Computed values

Compound, Symmetry, Method, Result
YAlIn2N4, P-42m, DFT (r2SCAN), volume of the unit cell (8 atoms) 117.7 Å³; volume per atom 14.71 Å³
ScSb3Se3Te3, R3m, SevenNet-0+D3(BJ) (machine-learned potential), volume of the unit cell (hexagonal axes) 842.0 Å³; number of atoms in the cell 30; volume per atom 28.07 Å³